Calculated properties

According to r2SCAN, cesium hexachlorotantalate in F-43m has a cell volume (32 atoms) of 1113 Å³.
According to r2SCAN, CsLaCu4As4 in P4/mmm has a cell volume of 212.4 Å³ and a number of formula units Z of 1.
At the r²SCAN+rVV10 level, KTlCdGeTe4 in I222 shows a cell volume (Z = 2) of 510.2 Å³.
At the r2SCAN level, Sr4N2FBr in R-3m shows a cell volume (hexagonal axes) of 519.8 Å³ and a number of formula units Z of 3.
At the SCAN+rVV10 level, Ta3In in P4/mmm shows a cell volume (4 atoms) of 73.16 Å³.
At the r2SCAN level, Ti6O in P-31c shows a cell volume (14 atoms) of 213.1 Å³.
At the r²SCAN+SOC level, gold diantimonide in Pnnm shows a cell volume (Z = 2) of 158.5 Å³.
According to SevenNet-0+D3(BJ) (machine-learned potential), ScGaAlInO6 in R3 has a cell volume (hexagonal axes, Z = 3) of 321.4 Å³.